{"formula": "Yb4Ru7Sb6", "sg": "Im-3m, #229", "xc": "r²SCAN", "μ_0M_s [T]": 0.13, "spin polarisation P(E_F) [%]": -51}